Compound	Space group	Case	Method	Remark	Result
monoclinic BaBiO3	C2/m	-	r2SCAN with spin–orbit coupling	The undoped crystal's own electrons and holes change the coefficient by 10 μV/K or more up to 10¹⁸ per cm³ at 300 K, up to 10²⁰ at 600 K and up to 10²⁰ at 900 K, and the second set's often at heavier doping and lower temperature too. Those values, of which some even have their sign reversed, hang on the gap, and on giving electrons and holes the same relaxation time. r2SCAN usually makes a gap too narrow. HSE06 gives these bands a gap of 0.59 eV	thermoelectric power of the undoped crystal at 300 K -118 μV/K; thermoelectric power of the undoped crystal at 600 K -65 μV/K; thermoelectric power of the undoped crystal at 900 K -57 μV/K
Zr2SnSSe5	P3m1	-	r2SCAN50	-	calculated energy gap 3.14 eV
Li$_{2}$MnHf$_{2}$Se$_{6}$	No. 12	-	r2SCAN	-	mean atomic volume 22.3 Å³/atom
Zr$_{2}$PtCu	No. 11	-	r2SCAN	-	width of the hyperbolic region 0.00 eV; mean imaginary part of the interband dielectric function from 800 to 2500 nm 42
C$_{6}$H$_{5}$ClN$_{2}$	No. 2	6 GPa	r2SCAN+D3(BJ)	without LO-TO splitting	highest phonon wavenumber at q = 0 (without LO–TO splitting) 3345 cm⁻¹
BCBF	No. 8	-	r2SCAN	-	effective e$_{33}$ along the optimum direction 0.72 C/m²; magnitude of the hydrostatic piezoelectric coefficient d$_{h}$ 3.4 pC/N; highest thickness coupling coefficient k_t² 3.7 %
Y$_{2}$Pd$_{6}$Si	No. 166	-	r2SCAN	-	interband part of Im ε(ω) at a photon energy of 3 eV 13; interband part of Im ε(ω) at a photon energy of 5 eV 6.7
Rb$_{2}$BiScTe$_{4}$	No. 10	-	r2SCAN+rVV10 shifted to the HSE06 gap	-	calculated onset energy in excess of the band gap E$_{g}$ 0.04 eV; lowest photon energy with direct absorption coefficient α$_{dir}$ ≥ 10 μm⁻¹ 2.30 eV; direct absorption coefficient at 589 nm 0.00 per μm; ideal solar cell efficiency η (thickness L = 0.5 μm, direct absorption) 18.9 %
Ca$_{3}$Mg$_{3}$In$_{2}$Ga	No. 189	-	r2SCAN	-	reflectance trough wavelength 560 nm; reflectance at the dip 59 %
WSi2 on InAlAs2(110)	-	-	r2SCAN with HSE06 band edges	this method failed a lab check: a barrier's change between two contacts on one III–V crystal; this method failed a lab check: a barrier's change between two nitrides or other such compounds on Si or Ge	Schottky barrier height for electrons 0.38 eV; Schottky barrier height for holes 0.98 eV
NiAs-type manganese selenide	-	-	r2SCAN	-	maximum altermagnetic spin splitting 1.21 eV; mean altermagnetic spin-splitting energy ⟨ΔE⟩ 0.229 eV; altermagnetic (AM) stabilisation energy ΔE = min(E$_{non}$-AM) − min(E$_{AM}$) 50.7 meV per magnetic atom
CaNpTiO$_{6}$	No. 163	-	r2SCAN	-	mean atomic volume 13.6 Å³/atom